First-principles data

r2SCAN run on RbNa₆Hg₄ [P6̄m2] finished: absorption of a small sphere in water (400 to 700 nm) = 70 μm²/μm³, absorption of a small sphere in water (700 to 1350 nm) = 5.0 μm²/μm³